[HSE06+D3] PdSe2O5 in C2/c: cell volume (Z = 4) = 458.2 Å³
[PBEsol] orthorhombic Rh2Ni3 in Immm, #71: cell volume (Z = 2) = 117.3 Å³
[r2SCAN] Hf2MoPd in Cmmm: cell volume (8 atoms) = 144.5 Å³
[LDA] Cd4TeSe3 in P-43m: cell volume = 229.8 Å³, number of atoms in the cell = 8
[PBE] monoclinic BAlN2 in C2, #5: cell volume (Z = 6) = 219.2 Å³, volume per atom = 9.132 Å³
[r2SCAN] hexagonal Sc4Zr5 in P-6m2, #187: cell volume (Z = 1) = 209.7 Å³
[r²SCAN+U] tetragonal Li2CuUO4 in I-4m2, #119: cell volume = 170.9 Å³, number of formula units Z = 2, volume per atom = 10.68 Å³
[PBE] MgPbC2N4 in C2/m: cell volume (16 atoms) = 227.2 Å³
[r2SCAN] Os4Si3Ge3 in C222: cell volume = 592.0 Å³, number of atoms in the cell = 40
[r²SCAN+rVV10] Au3SbSe4 in P-1: cell volume (16 atoms) = 392.3 Å³, volume per atom = 24.52 Å³
[r2SCAN] rhombohedral Hf2TaN in R-3m, #166: cell volume (hexagonal axes, 12 atoms) = 194.3 Å³
[WC] orthorhombic YIn3As2Br6 in Fmmm, #69: cell volume (Z = 4) = 1448 Å³, volume per atom = 30.18 Å³
[SevenNet-0 (machine-learned potential)] monoclinic Cu2SnS3 (dicopper tin trisulfide) in Cc, #9: cell volume = 490.7 Å³, number of formula units Z = 4
[PBEsol] tetragonal ordered PbS0.8Se0.2 in I4/mmm, #139: cell volume = 525.3 Å³, number of atoms in the cell = 20
[r2SCAN] SbInO3 in Pna21: cell volume = 276.6 Å³, number of atoms in the cell = 20
[r2SCAN] tetragonal CoPdAs in P4/nmm, #129: cell volume (Z = 2) = 82.20 Å³, volume per atom = 13.70 Å³
[PBEsol] tetragonal ScRhPdPb in I-4m2, #119: cell volume = 137.5 Å³, number of atoms in the cell = 8
[PET-OMat-S (machine-learned potential)] trigonal ordered Cd0.5Hg0.5S0.75Se0.25 in P3m1, #156: cell volume = 220.0 Å³, number of atoms in the cell = 8, volume per atom = 27.50 Å³
[MACE-MPA-0 (machine-learned potential)] rhombohedral ordered Sn0.4Si0.6 in R-3m, #166: cell volume (hexagonal axes) = 779.0 Å³, number of atoms in the cell = 30, volume per atom = 25.97 Å³
[MACE-MPA-0 (machine-learned potential)] hcp gadolinium metal: cell volume = 66.03 Å³, number of atoms in the cell = 2
[PBEsol] HgTlAsSe in R3m: cell volume (hexagonal axes) = 356.8 Å³, number of atoms in the cell = 12
[r2SCAN] tetragonal pentavanadium trisilicide: cell volume = 410.6 Å³, number of formula units Z = 4
[PBE+U] rhombohedral CrO(OH) (chromium oxide hydroxide) in R3m, #160: cell volume (hexagonal axes) = 108.2 Å³, number of atoms in the cell = 12, volume per atom = 9.020 Å³
[r2SCAN] hexagonal Sc8NiIn3 in P6_3mc, #186: cell volume = 529.4 Å³, number of atoms in the cell = 24
[r2SCAN] rhombohedral KPbInMoO6 in R3, #146: cell volume (hexagonal axes) = 399.0 Å³, number of atoms in the cell = 30, volume per atom = 13.30 Å³
[PBEsol] hexagonal Nb2Cu3Ti in P6_3/mmc, #194: cell volume (Z = 2) = 169.4 Å³
[PBEsol] T′-La2CuO4 in I4/mmm: cell volume = 196.5 Å³, number of formula units Z = 2, volume per atom = 14.03 Å³
[PBEsol] PtCoSi in Pm: cell volume = 114.0 Å³, number of formula units Z = 3
[OFR2] HfZrSn in I4mm: cell volume (6 atoms) = 129.7 Å³
[r²SCAN+SOC] TiRuAl4 in Cmmm: cell volume (12 atoms) = 219.4 Å³
[rev-vdW-DF2] tetragonal SbOBr (antimony oxybromide) in P4/nmm, #129: cell volume (6 atoms) = 120.2 Å³
[PBE] orthorhombic K2PtSe2 in Immm, #71: cell volume = 280.5 Å³, number of formula units Z = 2